First-principles data

Formula & Space group & System & expt. & Functional & Result \\
\hline
Al2BiAs & I-42d & - & - & r2SCAN+rVV10 & theoretical density 5.23 g/cm3; ΔE vs. competing phases 44 meV atom⁻¹; atomisation energy per atom 3.53 eV atom⁻¹ \\
LiTbW2O8 & C2, No. 5 & - & - & r2SCAN & theoretical density 7.44 g/cm3; ΔE vs. competing phases 16 meV atom⁻¹ \\
Ge5As2Te2 & P-3m1, No. 164 & - & - & r2SCAN+rVV10 & theoretical density 6.33 g/cm3; atomisation energy per atom 3.39 eV atom⁻¹; density of states at the Fermi level 0.19 per eV per atom \\
LiVMoO4 & Imma, No. 74 & - & - & r2SCAN & theoretical density 4.94 g/cm3; atomisation energy per atom 5.61 eV atom⁻¹ \\
SrMg2As2 & P-3m1, No. 164 & - & - & PBEsol & theoretical density 3.860 g/cm3; mean nearest-neighbour distance 2.770 Å; lattice constant a 4.399 Å; cell parameter along the c axis 7.341 Å; average As-site bond length (4 nearest neighbors) 2.681 Å \\
CeTl & Cmcm, No. 63 & - & - & r2SCAN & theoretical density 9.63 g/cm3; ΔE vs. competing phases 51 meV atom⁻¹; atomisation energy per atom 3.41 eV atom⁻¹; density of states at the Fermi level 0.73 per eV per atom \\
Si2TeS3 & C2, No. 5 & - & - & r2SCAN & theoretical density 3.01 g/cm3; ΔE vs. competing phases 48 meV atom⁻¹; atomisation energy per atom 3.96 eV atom⁻¹ \\
Li3Au & Fm-3m & +3% uniaxial strain along [001] & - & r2SCAN & theoretical density 5.896 g/cm3; mean nearest-neighbour distance 2.712 Å; smallest first-neighbour distance of lithium 2.712 Å; maximum distance from Li to its first-shell neighbors 2.712 Å \\
Cs4Ba3Mg10P10 & Amm2, No. 38 & - & - & LAK & theoretical density 3.35 g/cm3; ΔE vs. competing phases 32 meV atom⁻¹ \\
Ba2LaAg5S6 & C2/m, No. 12 & - & - & r2SCAN+rVV10 & theoretical density 5.78 g/cm3; ΔE vs. competing phases -19 meV atom⁻¹; atomisation energy per atom 4.34 eV atom⁻¹ \\
HgIn6Bi2 & R-3m & - & - & r2SCAN & theoretical density 8.56 g/cm3; atomisation energy per atom 2.14 eV atom⁻¹; density of states at the Fermi level 0.42 per eV per atom \\
Ta2Os5AlB2 & P4/mbm, No. 127 & - & - & PBE & theoretical density 17.17 g/cm3; ΔE vs. competing phases -13 meV atom⁻¹; atomisation energy per atom 7.87 eV atom⁻¹; density of states at the Fermi level 0.52 per eV per atom \\
(C4H6O2)(Br2) & P-1, No. 2 & - & - & r2SCAN+D4 & theoretical density 2.32 g/cm3; ΔE vs. competing phases 263 meV atom⁻¹ \\
ScZrGa2 & I41md, No. 109 & - & - & PBE & theoretical density 5.80 g/cm3; ΔE vs. competing phases 24 meV atom⁻¹; atomisation energy per atom 4.49 eV atom⁻¹; density of states at the Fermi level 0.96 per eV per atom \\
ThIrPtB & P3212, No. 153 & - & - & r2SCAN & theoretical density 15.16 g/cm3; ΔE vs. competing phases 91 meV atom⁻¹; atomisation energy per atom 7.15 eV atom⁻¹; density of states at the Fermi level 0.38 per eV per atom \\
LaBi2O4Br & P4/mmm, No. 123 & - & - & r2SCAN & theoretical density 7.83 g/cm3; ΔE vs. competing phases -53 meV atom⁻¹; atomisation energy per atom 4.75 eV atom⁻¹ \\
ZrTi2AuN & P4/mmm, No. 123 & - & - & r2SCAN & theoretical density 8.68 g/cm3; atomisation energy per atom 5.77 eV atom⁻¹; density of states at the Fermi level 0.46 per eV per atom \\
CuGaI4 & I-4, No. 82 & - & - & r2SCAN+D4 & theoretical density 4.92 g/cm3; ΔE vs. competing phases -26 meV atom⁻¹ \\
ScCrB4 & Pbam, No. 55 & - & - & r2SCAN & theoretical density 4.32 g/cm3; atomisation energy per atom 6.12 eV atom⁻¹; density of states at the Fermi level 0.04 per eV per atom \\
MnFe2P & Fm-3m & - & - & PBE & theoretical density 7.69 g/cm3; ΔE vs. competing phases 179 meV atom⁻¹; atomisation energy per atom 4.54 eV atom⁻¹; density of states at the Fermi level 0.76 per eV per atom \\
La2CH2 & P-3m1, No. 164 & - & - & PBE & theoretical density 5.49 g/cm3; atomisation energy per atom 4.49 eV atom⁻¹; density of states at the Fermi level 0.14 per eV per atom \\
lithium niobate (LiNbO3) & I4/mcm, No. 140 & - & LiNbO3 (R3c): density = 4.61 g/cm³ & r2SCAN & theoretical density 2.83 g/cm3; atomisation energy per atom 5.88 eV atom⁻¹ \\
Ca3MgSe4 & P4/mmm & - & - & r2SCAN+rVV10 & theoretical density 3.90 g/cm3; ΔE vs. competing phases 34 meV atom⁻¹; atomisation energy per atom 4.49 eV atom⁻¹ \\
CmRhAl & Pnma, No. 62 & - & - & r2SCAN & theoretical density 10.67 g/cm3; ΔE vs. competing phases -44 meV atom⁻¹; atomisation energy per atom 5.14 eV atom⁻¹; density of states at the Fermi level 0.58 per eV per atom \\